DFT results

According to r2SCAN meta-GGA, hexagonal YAl5 (P6_322) has a volume-specific absorption cross-section σ_abs/V of a small sphere in H₂O (400–700 nm) of 8.1 μm²/μm³ and a volume-specific absorption cross-section σ_abs/V of a small sphere in H₂O (700–1350 nm) of 2.2 μm²/μm³. According to r2SCAN meta-GGA, rhombohedral Ti2PdC (R-3m) has a volume-specific absorption cross-section σ_abs/V of a small sphere in H₂O (400–700 nm) of 13 μm²/μm³ and a volume-specific absorption cross-section σ_abs/V of a small sphere in H₂O (700–1350 nm) of 6.2 μm²/μm³. At the r2SCAN meta-GGA level, orthorhombic Sr4InGe3 (Pmm2) shows a volume-specific absorption cross-section σ_abs/V of a small sphere in H₂O (400–700 nm) of 12 μm²/μm³ and a volume-specific absorption cross-section σ_abs/V of a small sphere in H₂O (700–1350 nm) of 6.2 μm²/μm³. At the r2SCAN meta-GGA level, hexagonal Co2Pd6Cu (P-6m2) shows a volume-specific absorption cross-section σ_abs/V of a small sphere in H₂O (400–700 nm) of 15 μm²/μm³ and a volume-specific absorption cross-section σ_abs/V of a small sphere in H₂O (700–1350 nm) of 3.6 μm²/μm³. At the r2SCAN meta-GGA level, orthorhombic CuInGa (Pmmm) shows a volume-specific absorption cross-section σ_abs/V of a small sphere in H₂O (400–700 nm) of 7.9 μm²/μm³ and a volume-specific absorption cross-section σ_abs/V of a small sphere in H₂O (700–1350 nm) of 3.2 μm²/μm³. According to r2SCAN meta-GGA, orthorhombic ordered Ba0.5Ca0.5PtGa2 (Amm2) has a volume-specific absorption cross-section σ_abs/V of a small sphere in H₂O (400–700 nm) of 22 μm²/μm³ and a volume-specific absorption cross-section σ_abs/V of a small sphere in H₂O (700–1350 nm) of 6.2 μm²/μm³. According to r2SCAN meta-GGA, orthorhombic Pd2Au2In3 (Cmmm) has a volume-specific absorption cross-section σ_abs/V of a small sphere in H₂O (400–700 nm) of 23 μm²/μm³ and a volume-specific absorption cross-section σ_abs/V of a small sphere in H₂O (700–1350 nm) of 3.1 μm²/μm³. According to r²SCAN+rVV10, monoclinic Ba2Sn2S5 (C2/m) has a volume-specific absorption cross-section σ_abs/V of a small sphere in H₂O (400–700 nm) of 17 μm²/μm³ and a volume-specific absorption cross-section σ_abs/V of a small sphere in H₂O (700–1350 nm) of 2.0 μm²/μm³. According to r2SCAN meta-GGA, monoclinic NiZnBi (P2_1/m) has a volume-specific absorption cross-section σ_abs/V of a small sphere in H₂O (400–700 nm) of 14 μm²/μm³ and a volume-specific absorption cross-section σ_abs/V of a small sphere in H₂O (700–1350 nm) of 3.8 μm²/μm³. According to r2SCAN meta-GGA, orthorhombic Dy3Cu4Sn4 (Immm) has a volume-specific absorption cross-section σ_abs/V of a small sphere in H₂O (400–700 nm) of 12 μm²/μm³ and a volume-specific absorption cross-section σ_abs/V of a small sphere in H₂O (700–1350 nm) of 4.9 μm²/μm³. At the r2SCAN meta-GGA level, orthorhombic Sc5MgAl6 (Immm) shows a volume-specific absorption cross-section σ_abs/V of a small sphere in H₂O (400–700 nm) of 13 μm²/μm³ and a volume-specific absorption cross-section σ_abs/V of a small sphere in H₂O (700–1350 nm) of 3.7 μm²/μm³. According to r2SCAN meta-GGA, monoclinic Ca3Hf2ZrAs6 (C2/m) has a volume-specific absorption cross-section σ_abs/V of a small sphere in H₂O (400–700 nm) of 16 μm²/μm³ and a volume-specific absorption cross-section σ_abs/V of a small sphere in H₂O (700–1350 nm) of 3.6 μm²/μm³. At the r2SCAN meta-GGA level, tetragonal calcium diazenide (I4/mmm) shows a volume-specific absorption cross-section σ_abs/V of a small sphere in H₂O (400–700 nm) of 42 μm²/μm³ and a volume-specific absorption cross-section σ_abs/V of a small sphere in H₂O (700–1350 nm) of 4.7 μm²/μm³. According to r2SCAN meta-GGA, Y2RhGe2 (C2/m) has a volume-specific absorption cross-section σ_abs/V of a small sphere in H₂O (400–700 nm) of 15 μm²/μm³ and a volume-specific absorption cross-section σ_abs/V of a small sphere in H₂O (700–1350 nm) of 6.5 μm²/μm³. According to r2SCAN meta-GGA, hexagonal La3IrPt2Ga3 (P-62m) has a volume-specific absorption cross-section σ_abs/V of a small sphere in H₂O (400–700 nm) of 17 μm²/μm³ and a volume-specific absorption cross-section σ_abs/V of a small sphere in H₂O (700–1350 nm) of 6.5 μm²/μm³. According to r²SCAN+rVV10, orthorhombic Y4SnTe2S (Imma) has a volume-specific absorption cross-section σ_abs/V of a small sphere in H₂O (400–700 nm) of 18 μm²/μm³ and a volume-specific absorption cross-section σ_abs/V of a small sphere in H₂O (700–1350 nm) of 12 μm²/μm³.